Simulation summary

Crystal & Space group & Method & Phonon entropy at 50 K [J/(mol K)] & Phonon entropy at 100 K [J/(mol K)] & Phonon entropy at 200 K [J/(mol K)] & Phonon entropy at 298 K [J/(mol K)] & Phonon entropy at 600 K [J/(mol K)] & Phonon entropy at 1000 K [J/(mol K)] \\
\hline
YZrN2 & R-3m & r2SCAN & 2.4 & 15.2 & 48.4 & 77.6 & 139.2 & 188.4 \\
ZrCuSn2 & P4/nmm & r2SCAN & 20.4 & 59.6 & 118.0 & 155.6 & 224.0 & 274.8 \\